First-principles data

beta-Li<sub>3</sub>PO<sub>4</sub> by DFT (r2SCAN) → net magnetic moment 0.00 μB/formula unit
Li<sub>3</sub>MnCuAs<sub>2</sub> (P6<sub>3</sub>mc) by DFT (r2SCAN) → total spin moment 0.00 μB/formula unit
Mn2Pd3Ag5Au (Cm) by WC (remark: another spin order may be lower) → magnetic moment 8.66 μB/formula unit
TaCrAl<sub>6</sub> (P4/mmm) by DFT-PBEsol (remark: another spin order may be lower) → total magnetic moment per formula unit 1.18 μB
CdGa<sub>2</sub>SiAs<sub>4</sub> (I-42m) by r2SCAN+rVV10 → net moment 0.00 μB/formula unit
Ni3Ga7 (Im-3m) by DFT (r2SCAN) → magnetic moment per formula unit 0.00 μB
LuGe<sub>2</sub> (Cmmm) by DFT (r2SCAN) → total spin moment per formula unit 0.00 μB
Ga<sub>4</sub>Al<sub>2</sub>Sb<sub>5</sub>As (P3m1) by r2SCAN+rVV10 → net moment per formula unit 0.00 μB
Li<sub>4</sub>Mn<sub>3</sub>V<sub>3</sub>Sb<sub>2</sub>O<sub>16</sub> (P1) by r2SCAN+U (remark: the magnetic order is undecided) → magnetic moment 6.00 μB/formula unit
O3-NaScO2 (R-3m) by DFT (r2SCAN) → total magnetic moment per formula unit 0.00 μB
Bi12Te17 (C2/m) by r2SCAN+rVV10 → net magnetic moment 0.00 μB per formula unit
Mn22SiC6 (Fm-3m) by DFT (r2SCAN) → net moment per formula unit 0.00 μB
Hf5NiSb3 (P63/mcm) by DFT (r2SCAN) → total magnetic moment per formula unit 0.00 μB
Ag<sub>4</sub>Mn<sub>3</sub>O<sub>8</sub> (P4<sub>1</sub>32) by r2SCAN+U (remark: the magnetic order is undecided) → net moment 9.0 μB/formula unit
NaFeGeF<sub>7</sub> (Imma) by DFT (r2SCAN) → net magnetic moment 0.00 μB per formula unit
Cr2HfZr2S8 (C2/m) by DFT-PBEsol (remark: another spin order may be lower) → total magnetic moment 5.84 μB per formula unit
AcGe<sub>3</sub> (I4/mmm) by DFT (r2SCAN) → magnetic moment 0.00 μB per formula unit
Ag(BF<sub>4</sub>)F (P4/n) by DFT-PBE → magnetic moment 0.00 μB per formula unit
CaMnAgGe<sub>2</sub> (F222) by GAM (remark: another spin order may be lower) → total magnetic moment per formula unit 4.15 μB
Ti2Co2GeSb (I-42d) by DFT-PBE → total magnetic moment 0.00 μB per formula unit
FePtNi<sub>6</sub> (P4/mmm) by DFT (r2SCAN) → magnetic moment 7.73 μB/formula unit
CoCrO<sub>3</sub> (R-3) by SOGGA (remark: other calculations of this phase find no net moment) → magnetic moment per formula unit 3.0 μB
Fe<sub>3</sub>V<sub>2</sub>O<sub>8</sub> (P-1) by r2SCAN+U (remark: the magnetic order is undecided) → net magnetic moment 2.00 μB per formula unit
CaHf<sub>4</sub>TiCo<sub>4</sub>PtSb<sub>6</sub> (P3m1) by DFT (r2SCAN) → net moment per formula unit 0.00 μB
β-MnB by revPBE+D3 → total spin moment 1.8 μB/formula unit
TiRuCN (P4/mmm) by DFT-PBEsol → total magnetic moment 0.19 μB per formula unit
LiBaCl<sub>3</sub> (I4/mcm) by DFT (r2SCAN) → total spin moment 0.00 μB per formula unit
LiGdAg₂ (P4/mmm, tetragonal) by LAK (remark: another spin order may be lower) → total magnetic moment per formula unit 8.29 μB
Sr<sub>2</sub>NiPtO<sub>6</sub> (C2/m) by r2SCAN+U → total spin moment 4.0 μB per formula unit
VSn<sub>2</sub>PtTe<sub>8</sub> (P3m1) by r2SCAN+rVV10 (remark: another spin order may be lower) → net magnetic moment 1.71 μB/formula unit
ZnPaBr<sub>6</sub> (C2/m) by r2SCAN+rVV10 → total spin moment per formula unit 1.00 μB
Cs<sub>3</sub>Li<sub>3</sub>SbAs (R3m) by DFT (r2SCAN) → total magnetic moment 0.00 μB per formula unit